Computed values

- Sc₅IrGa₂ (I4/mcm): r2SCAN meta-GGA unscreened plasma energy of free electrons 1.89 eV, least unscreened plasma energy over polarisations 1.64 eV, lowest plasmon 14.11 eV, plasmonic quality −ε1/ε2 at 633 nm 0.17, sunlight absorbed by an opaque piece 43 %, daylight through a 10 nm film 33 %